triclinic Sr(HSeO3)2 in No. 2 | r2SCAN+rVV10 | stacking period per layer in the parent crystal: 7.23 Å | min. interlayer contact length: 1.78 Å
monoclinic AuTe2F in No. 8 | r2SCAN+rVV10 | stacking period per layer in the parent crystal: 5.34 Å | min. interlayer contact length: 2.90 Å